Q: What does r2SCAN give for Mn2SrAs2 (P-3m1, No. 164)?
A: The total magnetic moment is 0.00 μB/formula unit.

Task: estimate the r2SCAN+rVV10 result for InNaRb2Cl6 (Fm-3m, No. 225).
Answer: total spin moment per formula unit 0.00 μB

Q: What does r2SCAN give for Ru2LaGe2 (I4/mmm, No. 139)?
A: The net magnetic moment is 0.00 μB per formula unit.

Q: What does r2SCAN give for InPd2Ba (Pmmn, No. 59)?
A: The magnetic moment is 0.00 μB per formula unit.

Q: What does r2SCAN give for W2VNi3O12 (P2/c, No. 13) (remark: the magnetic order is undecided)?
A: The net moment per formula unit is 1.00 μB.

Q: What does PBEsol give for Ru3HfDy2 (P4/mmm, No. 123) (remark: 4f moments left out)?
A: The net moment per formula unit is 0.00 μB.

Q: What does r2SCAN+rVV10 give for Pb2BaSb2 (R-3m, No. 166)?
A: The total magnetic moment is 0.00 μB per formula unit.

Q: What does r2SCAN give for Al3CuYGd2Si2 (Amm2, No. 38)?
A: The total magnetic moment is 0.00 μB per formula unit.

Task: estimate the r2SCAN result for VMn4H5 (I4/m).
Answer: total spin moment per formula unit 9.79 μB

Q: What does r2SCAN give for CrZn5 (Cmmm)?
A: The magnetic moment per formula unit is 0.00 μB.

Task: estimate the r2SCAN+rVV10 result for CsScTe3 (Cmcm).
Answer: magnetic moment per formula unit 0.00 μB

Task: estimate the r2SCAN result for La2Mg3Al (P63/mmc) (remark: the magnetic order is undecided).
Answer: magnetic moment 0.00 μB per formula unit